DFT results

Ba4YSn3O12 in Im-3m
functional: HSE
max abs(m) in O atomic spheres: 0.10 Bohr magnetons

Fe2O6PaTl3 in P-3m1
functional: HSE
max abs(m) in Fe atomic spheres: 3.32 Bohr magnetons
max abs(m) in O atomic spheres: 0.10 Bohr magnetons

CrO5Sr3 in I4/mcm
functional: HSE
max abs(m) in Cr atomic spheres: 1.50 Bohr magnetons

Br6K2Ta in P2_1/c
functional: HSE
max abs(m) in Ta atomic spheres: 0.61 Bohr magnetons

CuSe6Cl2 in P-1
functional: HSE
max abs(m) in Cu atomic spheres: 0.52 Bohr magnetons

Ag4CoF7 in P-1
functional: HSE
max abs(m) in Co atomic spheres: 3.16 Bohr magnetons
max abs(m) in F atomic spheres: 0.14 Bohr magnetons